At the N12 level, Pt2TeS3 in P-3m1 (remark: doubtful: it includes the strain energy of another functional's geometry) shows a ΔE_mix vs. P-3m1 PtS2 and P-3m1 PtTe2 of 23.98 meV per atom.